Calculated properties

Ge1 In1 Na1 O4 (No. 62)
functional: r²SCAN+rVV10
magnetic moment per atom: 0.00 Bohr magnetons per atom

B2 Li3 Rh4 Si1 (No. 127)
functional: DFT-PBE
magnetic moment per atom: 0.00 Bohr magnetons per atom

Cs5CuO2S (P4/mmm)
functional: r²SCAN+rVV10
magnetic moment per atom: 0.00 Bohr magnetons per atom

B6 Gd1 Zr2 (No. 191)
functional: DFT-r2SCAN
magnetic moment per atom: 0.80 Bohr magnetons per atom

Cd1 Na1 O4 V1 (No. 63)
functional: DFT-r2SCAN
magnetic moment per atom: 0.00 Bohr magnetons per atom

Fe4 Hf5 Mn6 (No. 88)
functional: DFT-r2SCAN
magnetic moment per atom: 0.78 Bohr magnetons per atom

He1 O2 Si1 (No. 152)
functional: PBE0
magnetic moment per atom: 0.00 Bohr magnetons per atom

Na2AgI4 (P-1)
functional: r²SCAN+rVV10
magnetic moment per atom: 0.00 Bohr magnetons per atom

BaSc2Cu7 (R-3m)
functional: DFT-r2SCAN
magnetic moment per atom: 0.00 Bohr magnetons per atom

CaBeAsI (P-3m1)
functional: rev-vdW-DF2
magnetic moment per atom: 0.00 Bohr magnetons per atom

nitratine (NaNO3) (R-3c)
functional: DFT-r2SCAN
magnetic moment per atom: 0.00 Bohr magnetons per atom

SnNbSe2 (P63/mmc)
functional: DFT-r2SCAN
magnetic moment per atom: 0.00 Bohr magnetons per atom

B2 Co1 Ta1 (No. 62)
functional: DFT-r2SCAN
magnetic moment per atom: 0.00 Bohr magnetons per atom

delta′-LiAl₃ (No. 221)
functional: DFT-r2SCAN
magnetic moment per atom: 0.00 Bohr magnetons per atom

Bi8GaB23S48 (P1)
functional: r²SCAN+rVV10
magnetic moment per atom: 0.00 Bohr magnetons per atom

Co1 Mo2 S4 (No. 12)
functional: DFT-r2SCAN
magnetic moment per atom: 0.00 Bohr magnetons per atom

L10 NiCu (No. 123)
functional: DFT-r2SCAN
magnetic moment per atom: 0.18 Bohr magnetons per atom

F1 I2 O1 Ta1 (No. 71)
functional: r²SCAN+rVV10
magnetic moment per atom: 0.00 Bohr magnetons per atom

Cu1 S2 Tm1 (No. 10)
functional: DFT-r2SCAN
remark: 4f moments left out
magnetic moment per atom: 0.00 Bohr magnetons per atom

Sb1 Ti3 (No. 225)
functional: DFT-PBE
magnetic moment per atom: 0.14 Bohr magnetons per atom

Cs1 Fe1 O2 (No. 64)
functional: r²SCAN+U
magnetic moment per atom: 0.00 Bohr magnetons per atom

CdO (Fm-3m)
functional: DFT-r2SCAN
magnetic moment per atom: 0.00 Bohr magnetons per atom

Cs2 Se3 Ti1 (No. 63)
functional: DFT-PBE
magnetic moment per atom: 0.00 Bohr magnetons per atom

In9 Th7 (No. 38)
functional: DFT-PBE
magnetic moment per atom: 0.00 Bohr magnetons per atom